DFT results

DFT-r2SCAN run on orthorhombic SrYb2O4 (#62) finished: B/G = 1.79, P-wave velocity V_P = 5.21 km s⁻¹, transverse wave speed c_T = 2.95 km s⁻¹, Debye sound velocity v_D = 3.28 km s⁻¹, Debye temperature = 405 K, minimum lattice thermal conductivity κ_min = 1.1 W/(m K)
DFT-r2SCAN run on rhombohedral Y4Cu3Ga (#166) finished: bulk elastic modulus = 73 GPa
r2SCAN+rVV10 run on a-Sb37Ge31Se32 (remark: a learned potential made the glass) finished: c_v (harmonic, 100 K) = 0.198 kJ/(kg K), c_v (harmonic, 150 K) = 0.231 kJ/(kg K), c_v (harmonic, 200 K) = 0.246 kJ/(kg K), c_v (harmonic, 250 K) = 0.253 kJ/(kg K), c_v (harmonic, 300 K) = 0.258 kJ/(kg K), c_v (harmonic, 400 K) = 0.262 kJ/(kg K)
DFT-r2SCAN run on cubic Mn3FeS4 (#215) finished: average electron effective mass = 1.50 m0
DFT-r2SCAN run on cubic YPd2In (#225), point defect V_In (q = 0), In-rich (remark: ends as Pd on In's site beside a vacancy of Pd) finished: energy of formation = 1.52 eV
DFT-r2SCAN run on tetragonal LaHO (#129), at T = 300 K finished: third-order anharmonic force in classically sampled thermal configurations as a percent of the harmonic force = 16, four-phonon share of heat-carrying phonon scattering in per cent = 3, percentage of lattice thermal conductivity from wave-like tunnelling = 3
DFT-r2SCAN run on tetragonal Cu3MnSe4 (#121) finished: V_zz(Mn) = 0.01 ×10²¹ V/m², V_zz(Se) = -0.68 ×10²¹ V/m², quadrupole asymmetry parameter for selenium = 0.56
r2SCAN+rVV10 with HSE06 band edges run on tetragonal MgZnSe2 (#122), point defect F_Se, in the growth limit that most favours this defect finished: formation energy for E_F in the middle of the band gap = 1.28 eV
DFT-PBEsol run on HgZn2S2Se (R3m), As substituting for S (next to 4 Zn), 1 in 8 (remark: doubtful) finished: cell spin magnetic moment = 0.295 μ_B, max. atomic spin moment m_s = 0.036 μ_B
DFT-r2SCAN run on cubic Hf2RuRh (#225) finished: density of states at the Fermi level = 0.74 per eV per atom
DFT-r2SCAN run on hexagonal YbHgPb (#194) finished: Hg–Pb nearest-neighbor distance = 2.93 Å, Yb–Pb nearest-neighbor distance = 3.44 Å
DFT-r2SCAN run on monoclinic Ba2Sr2Pt3 (#12) finished: V_zz(Ba) = -2.27 ×10²¹ V/m², quadrupole asymmetry parameter for barium = 0.91, magnitude of C_Q(Ba) = 12.9 MHz, highest ν_NQR(Ba) = 7.31 MHz, V_zz(Sr) = 2.43 ×10²¹ V/m², quadrupole asymmetry parameter for strontium = 0.35
DFT-r2SCAN run on tetragonal TiRh4Zn2Ge (#123) finished: volume-specific absorption cross-section σ_abs/V of a small sphere in H₂O (400–700 nm) = 8.9 μm²/μm³, volume-specific absorption cross-section σ_abs/V of a small sphere in H₂O (700–1350 nm) = 4.4 μm²/μm³
SOGGA11 run on orthorhombic B3N2P (#44), +3.6% equibiaxial strain in (100), other strain components zero finished: lowest Γ-point phonon frequency excluding acoustic modes (imaginary reported as negative) = 353.6 cm⁻¹
r2SCAN+U+rVV10 run on monoclinic Sr2NiBr6 (#14) finished: conduction-band effective mass along b = 12 m0, electron effective mass along [100] = 50 m0
DFT-r2SCAN run on hexagonal Zr3NiRhAuAl3 (#174) finished: Re ε_r at 633 nm wavelength = 2.1, imaginary part of the dielectric function at 633 nm = 24
DFT-PBEsol run on KAsTe2 (R3m) finished: mean atomic volume = 31.3 A^3/atom
DFT-r2SCAN run on Sr2Ni5Ge4 (Fmmm) finished: optical reflectivity R at 450 nm = 42 %, optical reflectivity R at 550 nm = 48 %, optical reflectivity R at 633 nm = 47 %, optical reflectivity R at 650 nm = 48 %
DFT-r2SCAN run on tetragonal Ca3Au2In (#123) finished: Ca–Au nearest-neighbor distance = 3.11 Å, Ca–In nearest-neighbor distance = 3.34 Å
r2SCAN+rVV10 run on KPrO2(0001)/V2O5(001) interface finished: ideal work of separation = 0.910 J m⁻², minimum distance across the interface d_min = 2.94 Å, interfacial dipole shift = -5.47 eV
DFT-r2SCAN run on monoclinic Cu2GeTe3 (#8), point defect W_Ge, 1-in-5 replacement finished: a-axis lattice constant = 7.322 Å, b-axis length = 12.63 Å, length of lattice vector c = 4.281 Å, doped-site bond distance d_avg, averaged over the 4 nearest neighbours = 2.576 Å, change in cell volume per atom = -0.059 %
DFT-r2SCAN run on beta-ZrSi (Cmcm), dilute Ga solute (remark: it replaces Si; with a chemical potential of -1.24 eV for the replaced atom) finished: enthalpy of solution from the pure element = -1.00 eV
r2SCAN+rVV10 with HSE06 band edges run on P-3m1 HfS2(0001) on 4H SiC(0001)B, fit 2 finished: valence band step from SiC to HfS2 = -0.677 eV, conduction band step from SiC to HfS2 = -1.97 eV
r2SCAN+rVV10 run on orthorhombic Sr2NpSe4 (#55) finished: mean atomic volume = 29.8 A^3/atom